Computed values

| compound | space group | case | method | remark | result |
|---|---|---|---|---|---|
| ZnBe3Se4 | P-43m | temperature: 300 | DFT-HSE06 | - | largest eigenvalue of the κl tensor at 300 K (HSE06 + BTE) 28.64 W/mK; directionally averaged lattice thermal conductivity κL of the isotopically pure crystal at 300 K from the HSE06 phonon BTE 33.12 W/mK; four-phonon scattering rate normalized to the total rate for heat-carrying phonons at 300 K (BTE at the HSE06 level) 6.1 %; phonon mean-free-path at a normalised accumulated thermal conductivity of 0.5 at 300 K (Peierls–Boltzmann equation, HSE06) 165.1 nm; lattice thermal conductivity κa at 300 K (Boltzmann transport, HSE06 hybrid functional) 28.64 W/mK; lattice thermal conductivity κb at 300 K from HSE06 BTE calculations 28.64 W/mK |
| CaFe3Si4O12 | P21 | temperature: 300 | DFT-HSE06 | without scattering by spins | largest eigenvalue of the κl tensor at 300 K (HSE06 + BTE) 5.61 W/mK; directionally averaged lattice thermal conductivity κL of the isotopically pure crystal at 300 K from the HSE06 phonon BTE 3.87 W/mK; lattice thermal conductivity κa at 300 K (Boltzmann transport, HSE06 hybrid functional) 3.00 W/mK; lattice thermal conductivity κb at 300 K from HSE06 BTE calculations 2.98 W/mK; c-axis κl at T = 300 K obtained by solving the BTE at the HSE06 level 5.34 W/mK |